Simulation summary

formula & space group & system & theory & remark & result \\
\hline
PbSb2Te4 & R-3m & - & rVV10 & - & softest optical mode frequency at q = 0 (negative if unstable) 33.15 cm⁻¹ \\
Ge3S5Se & Cm & - & r2SCAN+D3(BJ) & - & softest optical mode frequency at q = 0 (negative if unstable) 75.39 cm⁻¹ \\
monoclinic TaW$_2$Ru intermetallic & C2/m & - & hybrid DFT (HSE06) & - & softest optical mode frequency at q = 0 (negative if unstable) 50.85 cm⁻¹ \\
rhombohedral Ag$_3$TeF & R3 & - & PBEsol+D3 & doubtful: it relaxed to a cell whose proportions differ from the given one's by over 8% & softest optical mode frequency at q = 0 (negative if unstable) 71.29 cm⁻¹ \\
orthorhombic Ti$_2$NbAl$_2$ intermetallic & Amm2 & - & PET-OMAD-S (machine-learned potential) & - & softest optical mode frequency at q = 0 (negative if unstable) -58.41 cm⁻¹ \\
rhombohedral Sc$_4$PtCo$_2$Ga intermetallic & R$\bar{3}$m & - & PET-OMat-S (machine-learned potential) & - & softest optical mode frequency at q = 0 (negative if unstable) 81.63 cm⁻¹ \\
YZrPt & P4/nmm & - & hybrid DFT (HSE06) & - & softest optical mode frequency at q = 0 (negative if unstable) 68.45 cm⁻¹ \\
orthorhombic ordered Mg$_{0.75}$Hg$_{0.25}$O & Pmmm & - & SevenNet-0 (machine-learned potential) & - & softest optical mode frequency at q = 0 (negative if unstable) -127.6 cm⁻¹ \\
In4Al2NSbAs4 & Pm & +1.5% uniaxial strain along [100] & DFT (PBEsol) & - & softest optical mode frequency at q = 0 (negative if unstable) 33.77 cm⁻¹ \\
In2Al5As7 & R3m & - & DFT (r2SCAN) & - & softest optical mode frequency at q = 0 (negative if unstable) 32.14 cm⁻¹; lattice thermal conductivity (κ$_{xx}$ + κ$_{yy}$ + κ$_{zz}$)/3 at 300 K 23.35 W/(m·K); lattice thermal conductivity κ$_⊥$ (normal to c) at 300 K 29.09 W/(m·K); c-axis lattice thermal conductivity at 300 K 11.89 W/(m·K); directionally averaged lattice thermal conductivity at 300 K without isotope scattering 23.38 W/(m·K) \\
tetragonal AgCuCdSnTe$_4$ & I$\bar{4}$ & in the AgCuZnSnTe$_4$ lattice & DFT (r2SCAN) & - & softest optical mode frequency at q = 0 (negative if unstable) 26.45 cm⁻¹ \\
trigonal SnSiC & P$\bar{3}$m1 & under uniaxial strain of -1.5% in the [1$\bar{1}$00] direction & SevenNet-0 (machine-learned potential) & - & softest optical mode frequency at q = 0 (negative if unstable) 55.21 cm⁻¹ \\
orthorhombic TiW$_2$Co intermetallic & Imm2 & - & HSEsol & - & softest optical mode frequency at q = 0 (negative if unstable) 150.3 cm⁻¹ \\
trigonal Ca$_2$Au$_2$PBi & P3m1 & 4 GPa & hybrid DFT (HSE06) & - & softest optical mode frequency at q = 0 (negative if unstable) 51.84 cm⁻¹ \\
monoclinic MnCoFe$_2$Ni$_2$ intermetallic & P2/m & - & DFT (PBEsol) & - & softest optical mode frequency at q = 0 (negative if unstable) 138.0 cm⁻¹ \\
cubic calcium aluminum nitride (Ca$_3$AlN) & Pm$\bar{3}$m & - & DFT (r2SCAN) & - & softest optical mode frequency at q = 0 (negative if unstable) 153.1 cm⁻¹; λ 0.286; mean free path of electrons at 300 K 6.312 nm \\
cubic ordered Sr$_{0.75}$Ca$_{0.25}$O & Pm$\bar{3}$m & under uniaxial strain of +1% in the [001] direction & DFT (PBEsol) & - & softest optical mode frequency at q = 0 (negative if unstable) -48.91 cm⁻¹ \\
CoSb2-type IrN$_2$ & - & under uniaxial strain of -1.5% in the [100] direction & PET-OMat-S (machine-learned potential) & - & softest optical mode frequency at q = 0 (negative if unstable) 175.3 cm⁻¹ \\
cubic CdF$_2$ & - & under uniaxial strain of -1.5% in the [111] direction & DFT (r2SCAN) & - & softest optical mode frequency at q = 0 (negative if unstable) 227.0 cm⁻¹ \\
orthorhombic TaW$_2$Cr intermetallic & Imm2 & - & MACE-MPA-0 (machine-learned potential) & - & softest optical mode frequency at q = 0 (negative if unstable) 129.1 cm⁻¹ \\
monoclinic ordered Sc$_{0.375}$In$_{0.375}$Al$_{0.25}$N & P2/m & under uniaxial strain of -3% in the [010] direction & DFT (PBEsol) & - & softest optical mode frequency at q = 0 (negative if unstable) 77.29 cm⁻¹; ε$_∞$ (isotropic average) 8.422; static refractive index n(0) averaged over directions 2.902 \\
trigonal Mg$_2$Cd$_4$SeTe$_5$ & P3m1 & - & PET-OMat-S (machine-learned potential) & - & softest optical mode frequency at q = 0 (negative if unstable) 18.06 cm⁻¹; lattice thermal conductivity (κ$_{xx}$ + κ$_{yy}$ + κ$_{zz}$)/3 at 300 K 3.761 W/(m·K); lattice thermal conductivity κ$_⊥$ (normal to c) at 300 K 3.985 W/(m·K); c-axis lattice thermal conductivity at 300 K 3.314 W/(m·K); directionally averaged lattice thermal conductivity at 300 K without isotope scattering 3.825 W/(m·K) \\
monoclinic Mo$_3$Ni$_2$ intermetallic & C2/m & - & DFT (PBEsol) & - & softest optical mode frequency at q = 0 (negative if unstable) 123.5 cm⁻¹ \\
D022 VAl$_3$ & I4/mmm & under +6.75% shear between [100] and [001] & PET-OMat-S (machine-learned potential) & - & softest optical mode frequency at q = 0 (negative if unstable) 212.1 cm⁻¹ \\
hexagonal Sc$_3$NiAl$_5$ intermetallic & P$\bar{6}$2m & - & DFT (PBEsol) & - & softest optical mode frequency at q = 0 (negative if unstable) 159.0 cm⁻¹ \\
orthorhombic ordered Mg$_{0.5}$Hg$_{0.5}$O & Pmmn & - & DFT (PBEsol) & - & softest optical mode frequency at q = 0 (negative if unstable) 44.43 cm⁻¹ \\
rhombohedral C$_5$N$_4$ & R3c & - & r2SCAN+D3(BJ) & - & softest optical mode frequency at q = 0 (negative if unstable) 50.76 cm⁻¹ \\
tetragonal Ru$_2$Ni intermetallic & I4/mmm & - & DFT (PBEsol) & - & softest optical mode frequency at q = 0 (negative if unstable) 178.6 cm⁻¹; phonon resistivity ρ$_{ph}$ perpendicular to c at T = 300 K 9.488 μΩ-cm; phonon contribution to the c-axis resistivity at 300 K 15.86 μΩ-cm; λ 0.508; mean free path of electrons at 300 K 5.234 nm \\
ZrCoNiSi2 & I-4m2 & -1% uniaxial strain along [001] & DFT (r2SCAN) & - & softest optical mode frequency at q = 0 (negative if unstable) 162.8 cm⁻¹ \\
rhombohedral beryllium mercury magnesium selenide (BeHgMg$_2$Se$_4$) & R3m & - & MACE-MPA-0 (machine-learned potential) & - & softest optical mode frequency at q = 0 (negative if unstable) 24.98 cm⁻¹ \\
tetragonal ordered In$_{0.8}$Ga$_{0.2}$P$_{0.8}$As$_{0.2}$ & I$\bar{4}$m2 & - & GFN1-xTB (tight binding) & - & softest optical mode frequency at q = 0 (negative if unstable) 30.36 cm⁻¹ \\
tetragonal silver mercury indium telluride (AgHg$_2$InTe$_4$) & I$\bar{4}$2m & - & PET-OMAD-S (machine-learned potential) & - & softest optical mode frequency at q = 0 (negative if unstable) 18.63 cm⁻¹ \\